Calculated properties

With GGA-PBEsol, we obtain for tetragonal Pb2SnGeP4 [I-4] (using the Cd2SnGeP4 cell parameters) a minimum optical phonon frequency ω_min at the Γ point (imaginary modes negative) of -92.44 1/cm. With GGA-PBEsol, we obtain for cubic TiCrNiAl [F-43m] (+1.2% [001] uniaxial strain) a minimum optical phonon frequency ω_min at the Γ point (imaginary modes negative) of 213.6 1/cm.